Calculated properties

r2SCAN meta-GGA run on rhombohedral LaAlO3 (space group R-3c), Ca on La's site next to N on O's site (remark: the host may rearrange around Ca_La–N_O(+1); the host may rearrange around N_O(+2)) finished: binding energy Eb for (Ca_La–N_O)^{+} formed from Ca_La^{-} + N_O^{2+} (energy released on pairing) = 0.85 eV
r2SCAN meta-GGA run on yttrium germanide (YGe) (space group No. 141) finished: saturation magnetization = 0.042 T, degree of spin polarisation at the Fermi energy = 21 %
r2SCAN shifted to the HSE06 gap run on lithium scandium hafnium sulfide (LiScHfS4) (space group No. 74) finished: real part of the refractive index for E ∥ a at 589 nm = 2.80, refractive index n along [010] at λ = 589 nm = 2.66, refractive index n in the crystallographic c direction at λ = 589 nm = 2.72
r2SCAN meta-GGA run on BaCe2MnS5 (space group I4/mcm) finished: magnetic moment per atom = 0.22 μB/atom
r2SCAN meta-GGA run on Ti7TaC8 (space group Fm-3m) finished: formation energy per atom = -0.98 eV per atom
r2SCAN meta-GGA run on Ca3PdGa3Sn2 intermetallic (space group No. 189) finished: Ca 3d PDOS at EF (states/eV/Ca atom) = 0.22, Pd 4d PDOS at EF (states/eV/Pd atom) = 0.11, Ga 4s PDOS at EF (states/eV/Ga atom) = 0.075, Ga 4p PDOS at EF (states/eV/Ga atom) = 0.28, Sn 5s PDOS at EF (states/eV/Sn atom) = 0.016, Sn 5p PDOS at EF (states/eV/Sn atom) = 0.33
r2SCAN+U run on yttrium cobalt palladium oxide (Y2CoPdO6) (space group No. 14) finished: mean onsite force constant of the yttrium atoms = 203 N/m, mean onsite force constant of the cobalt atoms = 202 N/m, mean onsite force constant of the palladium atoms = 574 N/m, mean onsite force constant of the oxygen atoms = 184 N/m
r2SCAN meta-GGA run on zinc antimonide (ZnSb2) (space group No. 92) finished: modulus of elasticity in shear = 25 GPa, Young's modulus = 62 GPa
PET-OMAD-S (machine-learned potential) run on barium strontium magnesium antimonide (Ba2SrMg2Sb4) (space group No. 12) finished: softest optical mode frequency at q = 0 (negative if unstable) = 60.49 1/cm
r2SCAN meta-GGA run on sodium zinc germanide (Na2ZnGe) (space group No. 63) finished: product of resistivity and electron mean free path along the least favourable axis = 606 ×10⁻¹⁶ Ω m²
r2SCAN+SOC run on Ge2TeS (space group No. 11) (remark: The undoped crystal's own electrons and holes change the coefficient by 10 μV/K or more up to 10¹⁸ per cm³ at 600 K and up to 10¹⁹ at 900 K, and the second set's often at heavier doping and lower temperature too. Those values hang on the gap, and on giving electrons and holes the same relaxation time. r2SCAN usually makes a gap too narrow. HSE06 gives these bands a gap of 0.83 eV) finished: undoped σ/τ along the least conducting axis at 300 K = 9e-06 ×10¹⁸ per Ω m s, undoped σ/τ along the least conducting axis at 600 K = 0.0080 ×10¹⁸ per Ω m s, undoped σ/τ along the least conducting axis at 900 K = 0.12 ×10¹⁸ per Ω m s
r2SCAN+U shifted to the HSE06 gap run on Mg2Ni3O8 (space group C2/m) finished: calculated energy difference ΔE (absorption onset minus band gap) = 0.18 eV, lowest photon energy with direct absorption coefficient α_dir ≥ 10 μm⁻¹ = 2.92 eV, direct-transition absorption coefficient α(589 nm) = 0.00 per μm, theoretical maximum power conversion efficiency of a 0.5 μm thick solar cell from direct absorption = 7.2 %